With BEEF-vdW, we obtain for BaPtN [P42/mmc] a unit cell volume (6 atoms) of 129.4 Å³ and a volume per atom of 21.57 Å³.

Calculations on Cu4Zn3 [R-3m] with r2SCAN yield a volume of the unit cell (hexagonal axes, 21 atoms) of 259.8 Å³.

With LDA, we obtain for Ag3CoC6P6 [P-31m] (remark: doubtful: it relaxed to a cell whose proportions differ from the given one's by over 8%) a cell volume of 302.3 Å³, a number of formula units Z of 1 and a volume per atom of 18.89 Å³.

With PET-MAD-S 1.6 (machine-learned potential), we obtain for SnMgPbSe3 [C2] a unit cell volume (Z = 2) of 312.5 Å³.

Calculations on PtRbO6I [P312] with r²SCAN+D3(BJ)-ATM yield a conventional cell volume of 147.7 Å³ and a number of formula units Z of 1.

Calculations on ScIrPdIn [I-4m2] with r2SCAN yield a unit cell volume (Z = 2) of 135.5 Å³.

Calculations on orthorhombic perovskite calcium titanate with r2SCAN yield a volume of the conventional unit cell of 222.8 Å³ and a number of atoms in the cell of 20.

With HSE06, we obtain for RuNi2Si3 [P4/mmm] a cell volume V of 68.46 Å³ and a number of atoms in the cell of 6.

With r2SCAN, we obtain for nalipoite (Li2NaPO4) a conventional cell volume of 334.4 Å³ and a number of atoms in the cell of 32.

Calculations on Co5Cr [P-62m] with PBEsol (remark: doubtful) yield a volume of the conventional unit cell (Z = 1) of 61.48 Å³ and a volume per atom of 10.25 Å³.

Calculations on cubic magnesium silicide with BEEF-vdW yield a volume of the conventional unit cell of 256.5 Å³ and a number of atoms in the cell of 12.

Calculations on CaBaOSe [P63mc] with PBEsol yield a unit cell volume (8 atoms) of 213.5 Å³.

With PBEsol, we obtain for TaV2TiC4 [P2/m] a unit cell volume of 76.69 Å³ and a number of atoms in the cell of 8.

With PBE, we obtain for Zn5Sb [R32] a unit cell volume (hexagonal axes) of 357.7 Å³ and a number of formula units Z of 3.

Calculations on A15 PtNb3 with LAK yield a unit-cell volume of 143.3 Å³ and a number of atoms in the cell of 8.

Calculations on AlTi2C [R-3m] with PET-OMat-S (machine-learned potential) yield a cell volume (hexagonal axes, 12 atoms) of 168.8 Å³.

With r²SCAN+rVV10, we obtain for antimony trisulfide [R-3m] a unit cell volume (hexagonal axes) of 364.6 Å³ and a number of formula units Z of 3.

Calculations on CuRh2Nb [P4/mmm] with PBEsol yield a volume of the conventional unit cell of 55.25 Å³ and a number of atoms in the cell of 4.

With r2SCAN, we obtain for sodium tantalate [Cmmm] a unit cell volume of 256.3 Å³, a number of formula units Z of 4 and a volume per atom of 12.81 Å³.

With r2SCAN, we obtain for Cd2SeO [P-4m2] a unit cell volume (Z = 2) of 170.0 Å³.

Calculations on Al2NiO5 [P-1] with r²SCAN+U yield a cell volume V of 715.2 Å³ and a number of formula units Z of 10.

Calculations on Ti4SiC2 [P63/mmc] with r2SCAN yield a volume of the conventional unit cell of 182.0 Å³ and a number of formula units Z of 2.

Calculations on Ag5Pd [P2/m] with PBEsol yield a conventional cell volume (6 atoms) of 97.36 Å³.

Calculations on RhPSe [P213] with SevenNet-l3i5 (machine-learned potential) yield a unit cell volume (Z = 4) of 201.7 Å³.

Calculations on AuCuS4Cl2 [C2] with HSE06+D3 yield a volume of the conventional unit cell of 384.3 Å³ and a number of atoms in the cell of 16.

With PBE+D3(BJ), we obtain for ordered Ge0.5Si0.5P [Cm] a conventional cell volume (24 atoms) of 467.5 Å³ and a volume per atom of 19.48 Å³.

With r2SCAN, we obtain for MgGe2O5 [Cmcm] a conventional cell volume (32 atoms) of 338.3 Å³ and a volume per atom of 10.57 Å³.

Calculations on SrB6 [Pm-3m] with r2SCAN yield a unit cell volume (7 atoms) of 73.50 Å³ and a volume per atom of 10.50 Å³.

Calculations on AgAu2CuCs4 [Pmm2] with MACE-MPA-0 (machine-learned potential) yield a unit cell volume (8 atoms) of 346.6 Å³ and a volume per atom of 43.32 Å³.

Calculations on MoNbSi [P-62m] with AM05 yield a unit cell volume (Z = 3) of 135.4 Å³ and a volume per atom of 15.04 Å³.

Calculations on ZrSc3C3N [Pm-3m] with r2SCAN yield a unit cell volume (8 atoms) of 100.3 Å³.

Calculations on Al5NbTi6 [P2/m] with r2SCAN yield a unit cell volume of 196.0 Å³ and a number of formula units Z of 1.